Simulation summary

NiAs-type nickel bismuthide in P6_3/mmc, No. 194
functional: MACE-MPA-0 (machine-learned potential)
volume of the conventional unit cell (4 atoms): 79.77 Å³

PrFe4B4 in P4_2/n, No. 86
functional: DFT (r2SCAN)
volume of the conventional unit cell (18 atoms): 197.3 Å³

Ag2ZrTiN2S2 in Pm
functional: r2SCANh
volume of the conventional unit cell: 129.8 Å³
number of atoms in the cell: 8
volume per atom: 16.22 Å³

Zr4InGe7 in I-4m2, No. 119
functional: DFT (r2SCAN)
volume of the conventional unit cell: 448.6 Å³
number of atoms in the cell: 24

TeSe3O12 in P2, No. 3
functional: DFT (r2SCAN)
volume of the conventional unit cell (16 atoms): 176.5 Å³
volume per atom: 11.03 Å³

Fe6TeO12 in R-3, No. 148
functional: DFT (r2SCAN)
volume of the conventional unit cell (hexagonal axes): 665.8 Å³
number of formula units Z: 3
volume per atom: 11.68 Å³

CaAs2 in P2_1/m, No. 11
functional: DFT (PBEsol)
volume of the conventional unit cell (6 atoms): 131.9 Å³

Co2PdPtNi5 in P1, No. 1
functional: DFT (r2SCAN)
volume of the conventional unit cell (Z = 1): 105.7 Å³

SnGe2N4 in R-3m
functional: HSE06+D3
volume of the conventional unit cell (hexagonal axes, 21 atoms): 240.2 Å³

NbSi7C4Ge4 in P3m1
functional: rev-vdW-DF2
volume of the conventional unit cell (16 atoms): 238.5 Å³

Fe7Co in P2/m, No. 10
functional: MEAM (force field)
volume of the conventional unit cell: 93.29 Å³
number of formula units Z: 1

NiFe2Ti3(PO4)6 in P1, No. 1
functional: r2SCAN+U
volume of the conventional unit cell (36 atoms): 437.0 Å³

γ-LiAlSiO4
functional: DFT (r2SCAN)
volume of the conventional unit cell: 322.3 Å³
number of formula units Z: 4

YCoC2 in P4_1, No. 76
functional: DFT (r2SCAN)
volume of the conventional unit cell (16 atoms): 191.5 Å³
volume per atom: 11.97 Å³

PbSnZn2Te4 in C2/m
functional: DFT (LDA)
volume of the conventional unit cell (16 atoms): 423.0 Å³

HgMg3S4 in P-4m2, No. 115
functional: PET-OMAD-S (machine-learned potential)
volume of the conventional unit cell: 185.4 Å³
number of formula units Z: 1

Ti3ZnC2 in P63/mmc
functional: DFT (PBEsol)
volume of the conventional unit cell (12 atoms): 147.5 Å³

Ba3GdTiS6 in R-3c, No. 167
functional: r2SCAN+rVV10
volume of the conventional unit cell (hexagonal axes): 1705 Å³
number of formula units Z: 6

Ba3SrZn2Bi2Sb2 in Pm, No. 6
functional: PET-OMat-S (machine-learned potential)
volume of the conventional unit cell: 371.4 Å³
number of formula units Z: 1

Hf6In2S in Fm-3m
functional: DFT (PBEsol)
volume of the conventional unit cell: 754.4 Å³
number of formula units Z: 4

ScPt2Ni in Cmmm, No. 65
functional: SevenNet-l3i5 (machine-learned potential)
volume of the conventional unit cell (Z = 2): 121.0 Å³

CaLa2HfO6 in R3, No. 146
functional: SevenNet-l3i5 (machine-learned potential)
volume of the conventional unit cell (hexagonal axes, 30 atoms): 455.8 Å³

Co6Cu in R-3m
functional: DFT (PBEsol)
volume of the conventional unit cell (hexagonal axes): 221.2 Å³
number of formula units Z: 3
volume per atom: 10.53 Å³

Ba2SrSc in F-43m, No. 216
functional: HISS+SOC
volume of the conventional unit cell: 779.6 Å³
number of atoms in the cell: 16
volume per atom: 48.73 Å³